Compound; Symmetry; Case; Functional; Result
orthorhombic intermetallic Y3Ir2Ga9; Immm; Ir-193 Moessbauer spectrometry; r²SCAN; iridium isomer shift referenced to metallic iridium -0.80 mm/s
monoclinic intermetallic Sc5Ir2; C2/c; Ir-193 Moessbauer spectrometry; r²SCAN; iridium isomer shift referenced to metallic iridium 2.96 mm/s
orthorhombic intermetallic Ba8IrPt2Au; Cmmm; Ir-193 Moessbauer spectrometry; r²SCAN; iridium isomer shift referenced to metallic iridium 3.00 mm/s
hexagonal intermetallic Ti2IrAl3; P63/mmc; Ir-193 Moessbauer spectrometry; r²SCAN; iridium isomer shift referenced to metallic iridium 0.65 mm/s
tetragonal intermetallic MgIr2Sn; P4/mmm; Ir-193 Moessbauer spectrometry; r²SCAN; iridium isomer shift referenced to metallic iridium -1.06 mm/s
cubic intermetallic ScIrCuAl; F-43m; Ir-193 Moessbauer spectrometry; r²SCAN; "iridium isomer shift referenced to metallic iridium 1.34 mm/s; ΔEQ(Ir) 0.00 mm/s"
hexagonal intermetallic Ti5Ir3; P63/mcm; Ir-193 Moessbauer spectrometry; r²SCAN; iridium isomer shift referenced to metallic iridium 2.27 mm/s
RhIrGe2; Pmn21; 193Ir Mössbauer spectrum; r²SCAN; iridium isomer shift referenced to metallic iridium -0.57 mm/s
tetragonal intermetallic WIr; P4/mmm; Ir-193 Moessbauer spectrometry; r²SCAN; iridium isomer shift referenced to metallic iridium 0.77 mm/s
orthorhombic intermetallic BaCa2Ir; Cmcm; Ir-193 Moessbauer spectrometry; r2SCAN+rVV10; iridium isomer shift referenced to metallic iridium 2.23 mm/s
RbIrTe2; R-3m; 193Ir Mössbauer spectrum; r2SCAN+rVV10; iridium isomer shift referenced to metallic iridium -0.86 mm/s
monoclinic intermetallic Hf2IrZn; P21/m; Ir-193 Moessbauer spectrometry; r²SCAN; iridium isomer shift referenced to metallic iridium 2.11 mm/s
hexagonal PuIr3B2 (plutonium iridium boride); P6/mmm; Ir-193 Moessbauer spectrometry; r²SCAN; iridium isomer shift referenced to metallic iridium -0.13 mm/s
monoclinic intermetallic Y4RuIr; C2/c; Ir-193 Moessbauer spectrometry; r²SCAN; iridium isomer shift referenced to metallic iridium 2.50 mm/s